Crystal; Space group; Case; Method; (0/+1) donor level above the valence band [eV]; Donor ionization energy (0/+1) [eV]
WMoS4; P-6m2, hexagonal; Re-on-W substitution (Re(W)); r2SCAN+rVV10 with HSE06 band edges; 1.09; 0.28